Calculated properties

potassium silver magnesium bromide K₂Ag₂MgBr₆ (space group C2/m, #12)
functional: r2SCAN+rVV10
Ag–Br nearest-neighbor distance: 2.56 angstrom
Mg–Br nearest-neighbor distance: 2.66 angstrom
K–Br nearest-neighbor distance: 3.23 angstrom

Ba2SrFe2O6 (space group I4/mmm)
functional: r2SCAN+U
Fe–O nearest-neighbor distance: 1.91 angstrom
Sr–O nearest-neighbor distance: 2.59 angstrom
Ba–O nearest-neighbor distance: 2.74 angstrom

SrAu3Sn3 (space group Pmmn)
functional: DFT-r2SCAN
Au–Sn nearest-neighbor distance: 2.78 angstrom
Sr–Au nearest-neighbor distance: 3.33 angstrom

intermetallic TiNi₆Zn₃ (space group P2₁/m, #11)
functional: DFT-r2SCAN
Ti–Ni nearest-neighbor distance: 2.43 angstrom
Ni–Zn nearest-neighbor distance: 2.44 angstrom
closest Ni–Ni contact distance: 2.48 angstrom

C₁₃H₉N₂O₃ReS (space group P1̄, #2)
functional: r2SCAN+rVV10
H–C nearest-neighbor distance: 1.08 angstrom
C–O nearest-neighbor distance: 1.16 angstrom
N–C nearest-neighbor distance: 1.34 angstrom
H–S nearest-neighbor distance: 1.35 angstrom
Re–C nearest-neighbor distance: 1.91 angstrom

thallium indium chromium chloride Tl₃InCr₂Cl₉ (space group P3̄m1, #164)
functional: r2SCAN+U+rVV10
Cr–Cl nearest-neighbor distance: 2.46 angstrom
In–Cl nearest-neighbor distance: 2.61 angstrom
Tl–Cl nearest-neighbor distance: 3.45 angstrom

C₁₁H₁₂F₂N₄O₃ (space group P2₁, #4)
functional: r2SCAN+rVV10
C–O nearest-neighbor distance: 1.40 angstrom

Y3BiO7 (space group P-1)
functional: DFT-r2SCAN
Bi–O nearest-neighbor distance: 2.05 angstrom
Y–O nearest-neighbor distance: 2.20 angstrom

SrCd(OH)2Cl2 (space group P3m1)
functional: r2SCAN+rVV10
O–H nearest-neighbor distance: 0.97 angstrom
Cd–O nearest-neighbor distance: 2.33 angstrom
Sr–O nearest-neighbor distance: 2.40 angstrom
H–Cl nearest-neighbor distance: 2.68 angstrom

silver zirconium sulfide Ag₂ZrS₃ (space group Cc, #9)
functional: DFT-r2SCAN
Zr–S nearest-neighbor distance: 2.50 angstrom
Ag–S nearest-neighbor distance: 2.57 angstrom

BC₂Hf₄ (space group Cmcm, #63)
functional: DFT-r2SCAN
Hf–C nearest-neighbor distance: 2.23 angstrom
Hf–B nearest-neighbor distance: 2.40 angstrom

sodium yttrium uranium telluride Na₄Y₃UTe₈ (space group R3̄m, #166)
functional: r2SCAN+rVV10
Y–Te nearest-neighbor distance: 3.09 angstrom
U–Te nearest-neighbor distance: 3.15 angstrom
Na–Te nearest-neighbor distance: 3.18 angstrom

scandium palladium germanide ScPdGe (space group P6̄2m, #189)
functional: DFT-r2SCAN
Pd–Ge nearest-neighbor distance: 2.57 angstrom
Sc–Ge nearest-neighbor distance: 2.81 angstrom

Cr3NiRh4 (space group I4/mmm)
functional: DFT-r2SCAN
Cr–Rh nearest-neighbor distance: 2.61 angstrom
Ni–Rh nearest-neighbor distance: 2.61 angstrom

MgRuP (space group P4/nmm)
functional: DFT-r2SCAN
Ru–P nearest-neighbor distance: 2.37 angstrom
Mg–P nearest-neighbor distance: 2.59 angstrom

intermetallic SrAg₂Al (space group P6₃/mmc, #194)
functional: DFT-r2SCAN
Ag–Al nearest-neighbor distance: 2.69 angstrom
Sr–Ag nearest-neighbor distance: 3.23 angstrom

intermetallic Cr₂Rh₅ (space group C2/c, #15)
functional: DFT-r2SCAN
Cr–Rh nearest-neighbor distance: 2.61 angstrom

C₄H₁₂N₆O₄S₂ (space group C2/c, #15)
functional: r2SCAN+rVV10
H–O nearest-neighbor distance: 0.98 angstrom
H–N nearest-neighbor distance: 1.02 angstrom
C–N nearest-neighbor distance: 1.30 angstrom
C–S nearest-neighbor distance: 1.74 angstrom

intermetallic CaZnAl₃ (space group I4mm, #107)
functional: DFT-r2SCAN
Zn–Al nearest-neighbor distance: 2.49 angstrom
Ca–Zn nearest-neighbor distance: 3.19 angstrom

CCa₂GeNi₆ (space group R3̄m, #166)
functional: DFT-r2SCAN
Ni–C nearest-neighbor distance: 1.88 angstrom
Ni–Ge nearest-neighbor distance: 2.39 angstrom
Ca–Ni nearest-neighbor distance: 2.85 angstrom

intermetallic ScPd₆Ag (space group P4/mmm, #123)
functional: DFT-r2SCAN
closest Pd–Pd contact distance: 2.79 angstrom
Sc–Pd nearest-neighbor distance: 2.79 angstrom
Pd–Ag nearest-neighbor distance: 2.80 angstrom

Zr2Fe3Sn (space group P63/mmc)
functional: DFT-r2SCAN
closest Fe–Fe contact distance: 2.42 angstrom
Fe–Sn nearest-neighbor distance: 2.67 angstrom
Zr–Fe nearest-neighbor distance: 3.02 angstrom

MgFeRh (space group P4/nmm)
functional: DFT-r2SCAN
Fe–Rh nearest-neighbor distance: 2.55 angstrom
Mg–Rh nearest-neighbor distance: 2.68 angstrom

Ba₂F₂MnSe₂ (space group P4̄m2, #115)
functional: DFT-r2SCAN
Mn–Se nearest-neighbor distance: 2.57 angstrom
Ba–F nearest-neighbor distance: 2.63 angstrom

intermetallic Pd₂Pt₅Ag (space group Pbam, #55)
functional: DFT-r2SCAN
Pd–Ag nearest-neighbor distance: 2.75 angstrom
Pd–Pt nearest-neighbor distance: 2.75 angstrom
closest Pt–Pt contact distance: 2.75 angstrom

thallium cerium fluoride Tl₅Ce₂F₁₂ (space group C2/m, #12)
functional: r2SCAN+U
Ce–F nearest-neighbor distance: 2.26 angstrom
Tl–F nearest-neighbor distance: 2.60 angstrom

intermetallic BaPt₄Sn₁₂ (space group Im3̄, #204)
functional: DFT-r2SCAN
Pt–Sn nearest-neighbor distance: 2.69 angstrom
Ba–Sn nearest-neighbor distance: 3.63 angstrom

monoclinic lanthanum tantalate (space group P2₁/c, #14)
functional: DFT-r2SCAN
Ta–O nearest-neighbor distance: 1.92 angstrom
La–O nearest-neighbor distance: 2.37 angstrom

C₃Hf₆NO₂ (space group C2/m, #12)
functional: DFT-r2SCAN
Hf–C nearest-neighbor distance: 2.22 angstrom
Hf–N nearest-neighbor distance: 2.29 angstrom
Hf–O nearest-neighbor distance: 2.36 angstrom

hafnium triselenide (space group P2₁/m, #11)
functional: r2SCAN+rVV10
closest Se–Se contact distance: 2.36 angstrom
Hf–Se nearest-neighbor distance: 2.71 angstrom

C₁₂H₂₀Si₂ (space group C222₁, #20)
functional: r2SCAN+rVV10
C–H nearest-neighbor distance: 1.09 angstrom
closest C–C contact distance: 1.21 angstrom
Si–C nearest-neighbor distance: 1.87 angstrom

Pd3Te2 (space group P21/m)
functional: DFT-r2SCAN
Pd–Te nearest-neighbor distance: 2.64 angstrom